Computed values

r²SCAN+rVV10 run on amorphous Sb8Se92 finished: density = 4.383 g/cm³, Young's modulus = 12.080 GPa, mean bond length = 2.426 Å
r2SCAN run on Hf3PtN [Cmcm] finished: mean Bader basin volume (Hf) = 14.3 Å³, mean Bader basin volume (Pt) = 27.2 Å³, mean Bader basin volume (N) = 12.3 Å³
HSE06 run on Sc2O2Te [P63/mmc] finished: calculated least direct gap = 1.04 eV, calculated band gap with spin-orbit coupling = 0.25 eV, calculated least direct gap with spin-orbit coupling = 0.74 eV
r2SCAN run on iron monoaluminide [P4/mmm] (remark: without LO-TO splitting) finished: top optical phonon = 342 cm-1
r²SCAN+rVV10 run on CsSiCl2F3 [C2] finished: density = 3.14 g/cm³, cohesive energy = 4.30 eV/atom
PBEsol run on 2H-silver aluminate finished: lowest optical phonon at the zone centre (negative if imaginary) = 48.57 cm⁻¹, mean electronic relative permittivity = 5.947, long-wavelength refractive index (mean over directions) = 2.439, birefringence (extraordinary less ordinary index) = -0.172
r²SCAN+rVV10 run on Rb2CdPuS4 [P2/m] finished: hole mass (along b) = 0.37 m_e, hole mass (along a) = 2.9 m_e
HSE06 + SOC run on CuGaSnSe4 [I-4], electrons finished: Seebeck coefficient at 900 K (doping 1e+18 per cm³) = -469 μV/K, Seebeck coefficient at 900 K (doping 1e+19 per cm³) = -284 μV/K, Seebeck coefficient at 900 K (doping 1e+20 per cm³) = -166 μV/K
r2SCAN run on Hf4TaZn3 [P4/mmm] finished: states at the Fermi level per eV per atom of its element (Hf 5d) = 0.80, states at the Fermi level per eV per atom of its element (Ta 5d) = 0.92, states at the Fermi level per eV per atom of its element (Zn 3d) = 0.015
r2SCAN run on Cd2SnGeP4 [I-4] (remark: signs depend on the cell's orientation) finished: piezoelectric stress coefficient (e14) = 0.12 C/m², piezoelectric stress coefficient (e15) = -0.02 C/m², piezoelectric stress coefficient (e31) = -0.02 C/m², piezoelectric stress coefficient (e36) = -0.03 C/m²
r2SCAN run on La6MoO12 [R-3] finished: density = 6.13 g/cm³, energy above competing phases = 8 meV/atom, cohesive energy = 6.77 eV/atom
r²SCAN+rVV10 run on C12H14Cl6N2Pu [P-1] finished: net moment = 0.11 μB/atom
PBEsol on HSE06 bands + SOC run on RbKCa2Sb2 [P4mm] finished: electron mobility at 300 K (mean over directions) = 81.28 cm²/(V s), electron mobility at 300 K (in the basal plane) = 85.49 cm²/(V s), electron mobility at 300 K (along c) = 72.88 cm²/(V s)
r2SCAN run on Pu2C3-type yttrium sesquicarbide, Zn at infinite dilution (remark: it replaces C; with a chemical potential of -0.32 eV for the replaced atom) finished: heat of solution from its element = 1.90 eV
HSE06 run on ScTaMo4 [F-43m] (remark: without LO-TO splitting) finished: top optical phonon = 350 cm-1
evGW0@r²SCAN run on Tl4CdHgSi2Se8 [P-42m] (remark: doubtful) finished: extinction coefficient at 589 nm = 0.013
r²SCAN+rVV10 run on hexagonal Rb3Bi finished: mean electron mass = 0.11 m_e
LDA run on Ca2Mg2CuSe5 [Imm2] finished: density of states within about 0.4 eV of the Fermi level = 0.401 states/eV per atom
HSE06 run on RbNiPaTe3 [P21/m] finished: sizes of the largest moments within atomic spheres (Ni) = 0.87 μB, sizes of the largest moments within atomic spheres (Pa) = 0.73 μB
r²SCAN+rVV10 shifted to the HSE06 gap run on Rb2Tm2ZrS6 [C2/m] finished: refractive index at long wavelengths = 2.23, electronic permittivity = 4.98, refractive index at 589 nm = 2.37, birefringence at long wavelengths = 0.161, birefringence at 589 nm = 0.221, Abbe number = 11
PBEsol run on LiPbNO [R3m] finished: lowest optical phonon at the zone centre (negative if imaginary) = 91.96 cm⁻¹
MEAM (force field) run on Cu3Au-type PdCu3, P = 3 GPa finished: lowest optical phonon at the zone centre (negative if imaginary) = 130.3 cm⁻¹
r²SCAN+rVV10 run on Tl4NpSe4 [C2/m] finished: effective density of valence states at 300 K = 9.1e+18 per cm³, distance to the next valence band of its spin = 0.34 eV, distance to the valence top of the other spin = 0.26 eV
r²SCAN+rVV10 run on hexagonal molybdenum ditelluride (0001)/barium orthotitanate (010) finished: work of separation = 0.287 J/m², shortest distance across = 3.20 Å, interface dipole = 0.584 eV